compound; space group; system; theory; remark; result
tetragonal SrCuSeF(100) slab; P4/nmm; slab thickness = 4.0 Å; hybrid DFT (HSE06); -; "nearest-neighbor distance averaged over all atoms 2.415 Å; film thickness (nucleus to nucleus) 3.043 Å; shortest interatomic contact 2.402 Å"
Y3Cu8Al3; Immm; -; DFT (r2SCAN); -; "unscreened Drude plasma frequency ħω_p 4.05 eV; minimum principal-axis bare plasma energy ħω_p,min 3.38 eV; lowest plasmon energy 13.49 eV; −Re(ε)/Im(ε) at a wavelength of 633 nm 0.83; solar energy absorption of an opaque layer 32 %; visible transmittance T_vis at a film thickness of 10 nm 33 %"
tetragonal FeAgCu₂; I4̄m2; -; DFT (PBEsol); -; frequency of the lowest Γ-point optical mode (negative values denote imaginary frequencies) 142.5 cm^-1
rhombohedral Zr₂CO; R3̄m; -; MACE-MPA-0 (machine-learned potential); -; frequency of the lowest Γ-point optical mode (negative values denote imaginary frequencies) 137.6 cm^-1
hexagonal Cu₆GeTaS₈; P6₃mc; -; DFT (r2SCAN); -; ρλ along the worst axis 62.6 ×10⁻¹⁶ Ω m²
Lu7YO12; I212121; -; hybrid DFT (HSE06); -; "computed smallest direct band-gap energy E_g,dir 5.36 eV; computed energy gap including spin-orbit interaction 5.33 eV; computed minimum direct band gap with spin-orbit coupling 5.33 eV"
hexagonal Tb₂RhSi₃; P6₃/mmc; -; DFT (r2SCAN); -; "L* 75; a* value 2; CIELAB yellow-blue coordinate b* 4; CIELAB chroma 5"
monoclinic TlZnInI₂Br₄; C2; -; DFT (r2SCAN); -; average electron effective mass 0.92 mₑ
bcc Ta(110) on top of orthorhombic LaOS(110); -; -; r2SCAN+rVV10; -; "minimum atom–atom distance between film and substrate 1.99 Å; interface dipole potential 2.82 eV"
BeZn3Te4; P3m1; -; DFT (PBEsol); -; frequency of the lowest Γ-point optical mode (negative values denote imaginary frequencies) 35.45 cm^-1
monoclinic Cu₂Al₂S₃Te; C2; (100) plane strained biaxially by +2.25%; DFT (r2SCAN); -; "frequency of the lowest Γ-point optical mode (negative values denote imaginary frequencies) 69.64 cm^-1; ⟨ε_∞⟩ 6.714; static refractive index n(0) averaged over directions 2.591"
Cs2Al2As2S; C2/m; at 2 GPa; PET-OMat-S (machine-learned potential); -; frequency of the lowest Γ-point optical mode (negative values denote imaginary frequencies) 46.85 cm^-1
monoclinic Pd₄Au₃Sn₂; C2/m; 119Sn Mössbauer spectroscopy; DFT (r2SCAN); -; "isomer shift (IS) at the Sn site relative to CaSnO₃ or SnO₂ 1.64 mm/s; quadrupole splitting (QS) at the Sn site -0.71 mm/s; EFG V_zz (Sn) 7.96 ×10²¹ V/m²; asymmetry parameter of the electric field gradient at Sn 0.66"
tetragonal V₅W₃Pd₄; I4mm; I4mm chemical order, 50% hetero-pairs; DFT (r2SCAN); -; mean atomic volume 14.5 Å^3/atom
monoclinic LaSc₅O₉; Cm; -0.8% [010] uniaxial strain; DFT (PBEsol); -; "frequency of the lowest Γ-point optical mode (negative values denote imaginary frequencies) 96.87 cm^-1; ⟨ε_∞⟩ 5.064; static refractive index n(0) averaged over directions 2.250"
hexagonal VWSe₄; P6̄m2; -; r2SCAN+rVV10; -; "Pugh's ductility index (B/G) 1.53; longitudinal wave velocity 3.46 km/s; transverse sound velocity 2.04 km/s; Debye velocity 2.26 km/s; Debye temperature 246 K; theoretical minimum κ_L 0.56 W/m-K"
hexagonal YRh₅; P6/mmm; -; DFT (r2SCAN); -; "number of electrons in occupied 4d states per Y atom 1.9; band center ε_4d − E_F of occupied Y states -2.42 eV; number of electrons in occupied 4d states per Rh atom 8.2; band center ε_4d − E_F of occupied Rh states -2.60 eV"
zinc-blende GaP; F-43m; Te on P's site; hybrid DFT (HSE06); shallow levels aren't counted; stable charge state for all Fermi levels in the gap 1 e
monoclinic Au₂Ge₂BiSb; Pm; -; WC; doubtful: it includes the strain energy of another functional's geometry; E_f 0.02 eV/atom
tetragonal CePt₂Ge₂; P4/nmm; -; DFT (r2SCAN); -; "number of electrons in occupied 4s states per Ge atom 1.4; band center ε_4s − E_F of occupied Ge states -9.33 eV; number of electrons in occupied 4p states per Ge atom 2.8; band center ε_4p − E_F of occupied Ge states -3.88 eV"
Fm-3m Co2MnGe(111) on P63/mmc CaIn2P2(0001); -; -; r2SCAN+rVV10; this method failed a lab check: work of separation; work of interfacial separation 4.15 J/m2
monoclinic Hf₂Ti₂C₃; C2/m; neutral C-site vacancy (VC), under C-rich growth conditions, 2a site at x = 0, y = 0, z = 0; DFT (r2SCAN); -; formation enthalpy 2.30 eV
NiRhSe4; P2/m; -; r2SCAN+rVV10; -; "unscreened Drude plasma frequency ħω_p 3.61 eV; minimum principal-axis bare plasma energy ħω_p,min 2.71 eV; lowest plasmon energy 21.40 eV; −Re(ε)/Im(ε) at a wavelength of 633 nm 0.13; solar energy absorption of an opaque layer 42 %; visible transmittance T_vis at a film thickness of 10 nm 24 %"
CdZnSe2; Pmn21; -; r2SCAN+rVV10; -; "Cd rms displacement from equilibrium along a, ⟨u_a²⟩^(1/2), at 298 K 0.141 Å; b-axis RMS displacement of Cd at 298 K 0.131 Å; 298 K rms displacement ⟨u_c²⟩^(1/2) of cadmium atoms 0.146 Å; Zn rms displacement from equilibrium along a, ⟨u_a²⟩^(1/2), at 298 K 0.122 Å; b-axis RMS displacement of Zn at 298 K 0.124 Å; 298 K rms displacement ⟨u_c²⟩^(1/2) of zinc atoms 0.121 Å"